PBE+D3 gives α-ThSi2-type lanthanum disilicide a conventional cell volume of 250.8 Å³ and a number of formula units Z of 4. PET-OMat-S (machine-learned potential) predicts that Co3Al4 (R-3m) has a unit cell volume (hexagonal axes) of 272.8 Å³, a number of formula units Z of 3 and a volume per atom of 12.99 Å³. r2SCAN predicts that BaSrO2 (I41/amd) has a volume of the conventional unit cell of 308.0 Å³, a number of formula units Z of 4 and a volume per atom of 19.25 Å³. AM05 predicts that C15 cerium dialuminide has a cell volume (Z = 8) of 487.0 Å³ and a volume per atom of 20.29 Å³.